First-principles data

Crystal  Symmetry  Theory  Remark  Net magnetic moment [μB per formula unit]
Li2RuSi3  P63/mmc  r2SCAN meta-GGA  -  0.00
Na2(O2)Br  C2/c  r2SCAN+rVV10  the magnetic order is undecided  1.0
BiIrTi  F-43m, No. 216  r2SCAN+rVV10  -  0.00
Sr2ScRh3  Immm  r2SCAN meta-GGA  -  0.00
Sr5InGa2  I4/mcm  r2SCAN meta-GGA  -  0.39
Hf2S4Te2V  C2/m, No. 12  HSE06+D3(BJ)  another spin order may be lower  1.81
CaBe2Ge2-type As2LaNi2  -  r2SCAN meta-GGA  -  0.00
O3ScV  R3c, No. 161  GGA-PBEsol  another spin order may be lower  2.0
Sr3BiMnO6  P21/c  r2SCAN+U  -  0.00
Na3Fe3TiO8  P2/m  r2SCAN meta-GGA  other calculations of this phase find no net moment  5.00
BaCuMnS3  Cmcm  r2SCAN meta-GGA  -  4.00
Ga12In8La11O48Sc  C2, No. 5  r2SCANh  -  0.00
O5Ti2V  C2/c, No. 15  r2SCAN meta-GGA  -  0.00
BiF4Li  P4/nbm, No. 125  r2SCAN+U  -  0.00
CuPb2S5U  Cmc2_1, No. 36  r2SCAN meta-GGA  -  0.00
SrCa2Ga6  P6/mmm  r2SCAN meta-GGA  -  0.00